Q: What does r2SCAN give for LiTaS3 (Pnma) (+2% biaxial strain in the (010) plane)?
A: The longest Li–X distance (X = first-shell neighbor) is 2.606 Å.